Calculated properties

Calculations on ReBa2O3N (Cmcm, orthorhombic) with r2SCAN (remark: the magnetic order is undecided) yield a net spin moment of 0.07 μB/atom.
With BLYP, we obtain for CoNi2Cu3Al6 intermetallic (Pm, monoclinic) a net spin moment of 0.02 μB/atom.
With r2SCAN, we obtain for ziesite (V2Cu2O7) a net spin moment of 0.00 μB/atom.
With r2SCAN+U+rVV10, we obtain for Pb3VBr8 (R-3m) a net spin moment of 0.00 μB/atom.
With r2SCAN, we obtain for Fe2Ni5Ga intermetallic (Fmmm, orthorhombic) a net spin moment of 1.04 μB/atom.
With r2SCAN, we obtain for Hf5CoSn3 intermetallic (P63/mcm, hexagonal) a net spin moment of 0.08 μB/atom.
With r2SCAN+U, we obtain for WTiLaCaO6 (Pc, monoclinic) a net spin moment of 0.00 μB/atom.
With r2SCAN, we obtain for hafnium germanide (HfGe) (I41/amd, tetragonal) a net spin moment of 0.00 μB/atom.